naumannite (silver(I) selenide) (Ag2Se); PBEsol; wavenumber of the lowest-lying optical phonon at the Brillouin zone centre (negative if imaginary): 30.75 cm-1; direction-averaged CLTE at 300 K: 18.75 ppm/°C; Gruneisen gamma at 300 K: 1.800; Cp at 300 K: 75.33 J/(mol K); S(298.15 K): 142.80 J/(mol K); vs measured: linear thermal expansion coefficient 35.4 10⁻⁶/K (α, orthorhombic, 298 K), heat capacity 81.8 J/(mol K) (298 K), standard entropy 150.7 J/(mol K) (orthorhombic, 298 K)
GeSiO₄ (space group #65); r2SCAN; wavenumber of the lowest-lying optical phonon at the Brillouin zone centre (negative if imaginary): 196.1 cm-1; direction-averaged CLTE at 300 K: 4.255 ppm/°C; Gruneisen gamma at 300 K: 1.188; Cp at 300 K: 92.34 J/(mol K); S(298.15 K): 63.72 J/(mol K)
Bi₂Pd (space group #225); PET-OMAD-S (machine-learned potential); wavenumber of the lowest-lying optical phonon at the Brillouin zone centre (negative if imaginary): 82.51 cm-1; direction-averaged CLTE at 300 K: 15.32 ppm/°C; Gruneisen gamma at 300 K: 2.229; Cp at 300 K: 76.02 J/(mol K); S(298.15 K): 149.55 J/(mol K)